DFT results

DFT (PBEsol) gives Cd$_2$Hg$_4$Zn$_6$Te$_3$Se$_9$ (Fmm2) a mixing energy relative to CdHg$_2$Zn$_3$Se$_6$ and CdHg$_2$Zn$_3$Te$_6$ in the Pmm2 structure of 8.657 meV atom⁻¹.